Formula & Symmetry & Case & Theory & Remark & Result \\
\hline
monoclinic MoVGa2O6 & C2/c, #15 & absolute temperature 600 K & r2SCAN+U & - & phononic part of the thermal conductivity 6.0 W/m-K; isotopically pure lattice thermal conductivity 6.0 W/m-K; lattice contribution to the thermal conductivity with 100 nm grains 4.2 W/m-K; thermal diffusivity of the lattice 1.9 mm²/s; heat capacity at constant volume (C_v) 3.08 MJ/(m³ K); heat-capacity-weighted phonon–phonon linewidth in per cent of frequency 2.4 \\
orthorhombic GaBiSr2Se5 & Cmc21, #36 & absolute temperature 600 K & r2SCAN+rVV10 & - & κ_ph ∥ a 1.2 W/m-K; κ_lat (b axis) 0.46 W/m-K; lattice thermal conductivity along the c axis 0.56 W/m-K \\
monoclinic AgYCaSe3 & P21/m, #11 & absolute temperature 300 K & r²SCAN & - & κ_ph ∥ a 1.1 W/m-K; κ_lat (b axis) 1.5 W/m-K; lattice thermal conductivity along the c axis 0.96 W/m-K \\
orthorhombic PtP2O6 & Pmna, #53 & absolute temperature 600 K & r²SCAN & - & κ_ph ∥ a 6.1 W/m-K; κ_lat (b axis) 11 W/m-K; lattice thermal conductivity along the c axis 6.4 W/m-K \\
InAsO4 & Pnma & at 300 K & r²SCAN & - & κ_ph ∥ a 4.9 W/m-K; κ_lat (b axis) 5.1 W/m-K; lattice thermal conductivity along the c axis 4.7 W/m-K \\
rhombohedral Hf3K2OF12 & R-3m, #166 & absolute temperature 600 K & r²SCAN & - & κ_ph ∥ a 1.3 W/m-K; κ_lat (b axis) 1.3 W/m-K; lattice thermal conductivity along the c axis 0.65 W/m-K \\
BaMn2Bi2 & I4/mmm & at 300 K & r2SCAN+rVV10 & - & κ_ph ∥ a 1.9 W/m-K; κ_lat (b axis) 1.9 W/m-K; lattice thermal conductivity along the c axis 1.1 W/m-K \\
triclinic In2ZnTeSe3 & P1, #1 & absolute temperature 600 K & r2SCAN+rVV10 & - & κ_ph ∥ a 2.1 W/m-K; κ_lat (b axis) 2.2 W/m-K; lattice thermal conductivity along the c axis 2.4 W/m-K \\
TlBa3US6 & R-3c & at 300 K & r2SCAN+rVV10 & - & phononic part of the thermal conductivity 1.1 W/m-K; isotopically pure lattice thermal conductivity 1.1 W/m-K; lattice contribution to the thermal conductivity with 100 nm grains 0.84 W/m-K; thermal diffusivity of the lattice 0.79 mm²/s; heat capacity at constant volume (C_v) 1.35 MJ/(m³ K); heat-capacity-weighted phonon–phonon linewidth in per cent of frequency 3.1 \\
orthorhombic diphosphorus trisulfide (P2S3) & Pmn21, #31 & absolute temperature 300 K & r2SCAN+rVV10 & - & phononic part of the thermal conductivity 4.2 W/m-K; isotopically pure lattice thermal conductivity 4.2 W/m-K; lattice contribution to the thermal conductivity with 100 nm grains 3.4 W/m-K; thermal diffusivity of the lattice 2.9 mm²/s; heat capacity at constant volume (C_v) 1.42 MJ/(m³ K); heat-capacity-weighted phonon–phonon linewidth in per cent of frequency 1.2 \\
triclinic sodium orthogermanate (Na4GeO4) & P-1, #2 & absolute temperature 300 K & r²SCAN & - & κ_ph ∥ a 3.4 W/m-K; κ_lat (b axis) 3.5 W/m-K; lattice thermal conductivity along the c axis 3.5 W/m-K \\
LaPaN2Te & I4mm & at 300 K & r²SCAN & - & phononic part of the thermal conductivity 7.9 W/m-K; isotopically pure lattice thermal conductivity 8.1 W/m-K; lattice contribution to the thermal conductivity with 100 nm grains 6.2 W/m-K; thermal diffusivity of the lattice 4.7 mm²/s; heat capacity at constant volume (C_v) 1.68 MJ/(m³ K); heat-capacity-weighted phonon–phonon linewidth in per cent of frequency 1.3 \\
tetragonal YbCaH2Cl2 & P4mm, #99 & absolute temperature 600 K & r²SCAN & - & phononic part of the thermal conductivity 1.4 W/m-K; isotopically pure lattice thermal conductivity 1.4 W/m-K; lattice contribution to the thermal conductivity with 100 nm grains 1.2 W/m-K; thermal diffusivity of the lattice 0.62 mm²/s; heat capacity at constant volume (C_v) 2.21 MJ/(m³ K); heat-capacity-weighted phonon–phonon linewidth in per cent of frequency 7.5 \\
monoclinic V3Ba2O9 & P21, #4 & absolute temperature 300 K & r2SCAN+U & - & κ_ph ∥ a 0.69 W/m-K; κ_lat (b axis) 1.1 W/m-K; lattice thermal conductivity along the c axis 0.84 W/m-K \\
monoclinic CaSi2O5 & - & absolute temperature 300 K & r²SCAN & - & phononic part of the thermal conductivity 11 W/m-K; isotopically pure lattice thermal conductivity 11 W/m-K; lattice contribution to the thermal conductivity with 100 nm grains 7.5 W/m-K; thermal diffusivity of the lattice 4.3 mm²/s; heat capacity at constant volume (C_v) 2.62 MJ/(m³ K); heat-capacity-weighted phonon–phonon linewidth in per cent of frequency 1.3 \\
ZrGeTe4 & Cmc21 & at 600 K & r2SCAN+rVV10 & - & κ_ph ∥ a 3.6 W/m-K; κ_lat (b axis) 0.52 W/m-K; lattice thermal conductivity along the c axis 1.3 W/m-K \\
LaSiBO5 stillwellite & P31, #144 & absolute temperature 600 K & r²SCAN & - & κ_ph ∥ a 1.8 W/m-K; κ_lat (b axis) 1.8 W/m-K; lattice thermal conductivity along the c axis 3.5 W/m-K \\
orthorhombic magnesium orthostannate (Mg2SnO4) & Pbam, #55 & absolute temperature 300 K & r²SCAN & - & κ_ph ∥ a 9.0 W/m-K; κ_lat (b axis) 9.0 W/m-K; lattice thermal conductivity along the c axis 13 W/m-K \\
triclinic CaFe2P4O14 & P-1, #2 & absolute temperature 600 K & r2SCAN+U & - & κ_ph ∥ a 1.7 W/m-K; κ_lat (b axis) 1.9 W/m-K; lattice thermal conductivity along the c axis 1.5 W/m-K \\
orthorhombic Cd4Te3S & Pmn21, #31 & absolute temperature 300 K & r2SCAN+rVV10 & - & phononic part of the thermal conductivity 2.8 W/m-K; isotopically pure lattice thermal conductivity 2.9 W/m-K; lattice contribution to the thermal conductivity with 100 nm grains 1.4 W/m-K; thermal diffusivity of the lattice 2.3 mm²/s; heat capacity at constant volume (C_v) 1.25 MJ/(m³ K); heat-capacity-weighted phonon–phonon linewidth in per cent of frequency 2.6 \\
tetragonal Ga4GeSb2Se & I-42m, #121 & absolute temperature 600 K & r2SCAN+rVV10 & - & phononic part of the thermal conductivity 4.5 W/m-K; isotopically pure lattice thermal conductivity 4.5 W/m-K; lattice contribution to the thermal conductivity with 100 nm grains 2.8 W/m-K; thermal diffusivity of the lattice 2.9 mm²/s; heat capacity at constant volume (C_v) 1.57 MJ/(m³ K); heat-capacity-weighted phonon–phonon linewidth in per cent of frequency 2.1 \\
orthorhombic ThPr2S5 & Pnma, #62 & absolute temperature 300 K & r²SCAN & - & phononic part of the thermal conductivity 2.4 W/m-K; isotopically pure lattice thermal conductivity 2.4 W/m-K; lattice contribution to the thermal conductivity with 100 nm grains 1.6 W/m-K; thermal diffusivity of the lattice 1.5 mm²/s; heat capacity at constant volume (C_v) 1.60 MJ/(m³ K); heat-capacity-weighted phonon–phonon linewidth in per cent of frequency 2.2 \\
orthorhombic MgBa3Ge2 & Ibam, #72 & absolute temperature 600 K & r²SCAN & - & κ_ph ∥ a 0.63 W/m-K; κ_lat (b axis) 0.60 W/m-K; lattice thermal conductivity along the c axis 0.61 W/m-K \\
Sr2Al2GeO7 & P21 & at 600 K & r²SCAN & - & phononic part of the thermal conductivity 2.0 W/m-K; isotopically pure lattice thermal conductivity 2.0 W/m-K; lattice contribution to the thermal conductivity with 100 nm grains 1.6 W/m-K; thermal diffusivity of the lattice 0.74 mm²/s; heat capacity at constant volume (C_v) 2.69 MJ/(m³ K); heat-capacity-weighted phonon–phonon linewidth in per cent of frequency 4.3 \\
rhombohedral Ti2NiMgO6 & R3, #146 & absolute temperature 300 K & r2SCAN+U & - & phononic part of the thermal conductivity 11 W/m-K; isotopically pure lattice thermal conductivity 11 W/m-K; lattice contribution to the thermal conductivity with 100 nm grains 6.3 W/m-K; thermal diffusivity of the lattice 3.6 mm²/s; heat capacity at constant volume (C_v) 3.01 MJ/(m³ K); heat-capacity-weighted phonon–phonon linewidth in per cent of frequency 1.9 \\
Ca3GeO & Pnma & at 600 K & r²SCAN & - & phononic part of the thermal conductivity 1.6 W/m-K; isotopically pure lattice thermal conductivity 1.6 W/m-K; lattice contribution to the thermal conductivity with 100 nm grains 1.5 W/m-K; thermal diffusivity of the lattice 0.81 mm²/s; heat capacity at constant volume (C_v) 1.94 MJ/(m³ K); heat-capacity-weighted phonon–phonon linewidth in per cent of frequency 5.6 \\
Ca4AsNTe & Cmcm & at 300 K & r2SCAN+rVV10 & - & phononic part of the thermal conductivity 1.8 W/m-K; isotopically pure lattice thermal conductivity 1.8 W/m-K; lattice contribution to the thermal conductivity with 100 nm grains 1.4 W/m-K; thermal diffusivity of the lattice 1.1 mm²/s; heat capacity at constant volume (C_v) 1.56 MJ/(m³ K); heat-capacity-weighted phonon–phonon linewidth in per cent of frequency 4.4 \\
orthorhombic ScSrAsH2 & Cmcm, #63 & absolute temperature 600 K & r²SCAN & - & κ_ph ∥ a 6.1 W/m-K; κ_lat (b axis) 3.3 W/m-K; lattice thermal conductivity along the c axis 4.7 W/m-K \\
trigonal Y2SiCl2 & P-3m1, #164 & absolute temperature 600 K & r2SCAN+rVV10 & - & κ_ph ∥ a 5.2 W/m-K; κ_lat (b axis) 5.2 W/m-K; lattice thermal conductivity along the c axis 0.64 W/m-K \\
CoNi3Si8 & Pm-3m & at 600 K & r²SCAN & metallic, and in good metals electrons carry most of the heat; by r2SCAN, their part is 93 W/(m K) at 300 K; the lattice part leaves out scattering by electrons, so may be too high & phononic part of the thermal conductivity 17 W/m-K; isotopically pure lattice thermal conductivity 18 W/m-K; lattice contribution to the thermal conductivity with 100 nm grains 13 W/m-K; thermal diffusivity of the lattice 5.5 mm²/s; heat capacity at constant volume (C_v) 3.10 MJ/(m³ K); heat-capacity-weighted phonon–phonon linewidth in per cent of frequency 0.97 \\
monoclinic Cr2MnZnF8 & C2/m, #12 & absolute temperature 300 K & r2SCAN+U & - & phononic part of the thermal conductivity 4.3 W/m-K; isotopically pure lattice thermal conductivity 4.3 W/m-K; lattice contribution to the thermal conductivity with 100 nm grains 3.7 W/m-K; thermal diffusivity of the lattice 1.5 mm²/s; heat capacity at constant volume (C_v) 2.84 MJ/(m³ K); heat-capacity-weighted phonon–phonon linewidth in per cent of frequency 3.9 \\
goethite (iron(III) oxide-hydroxide) & Pnma, #62 & absolute temperature 600 K & r2SCAN+U & - & phononic part of the thermal conductivity 6.3 W/m-K; isotopically pure lattice thermal conductivity 6.3 W/m-K; lattice contribution to the thermal conductivity with 100 nm grains 4.8 W/m-K; thermal diffusivity of the lattice 1.6 mm²/s; heat capacity at constant volume (C_v) 3.87 MJ/(m³ K) \\